Calculated properties

- ZrSe2 [No. 166], -0.75% biaxial strain in the (0001) plane: DFT (LDA) mean atomic volume 24.4 Å³/atom
- α-B2O3: DFT-r2SCAN position of the strongest infrared absorption band 1262 cm⁻¹, IR intensity of the most intense mode 2419 km/mol, sum of IR intensities 5528 km/mol, maximum polar LO phonon wavenumber 1588 cm⁻¹